- θ-tantalum mononitride (P-6m2), ε_[0001] = +3%, uniaxial: PET-MAD-S 1.6 (machine-learned potential) energy relative to the unstrained cell 19.28 meV/atom, uniaxial stress, positive in tension 18.63 GPa
- M'-yttrium tantalate (P2/c), (001)-plane biaxial strain: +2.4%: PET-MAD-S 1.6 (machine-learned potential) energy relative to the unstrained cell 10.96 meV/atom, mean in-plane stress, positive in tension 5.686 GPa